Calculated properties

ordered Mg0.5Zn0.5Se (No. 166) (-1.2% uniaxial strain along [0001]) was studied in PBEsol, where its volume equals 19 Å³ per atom.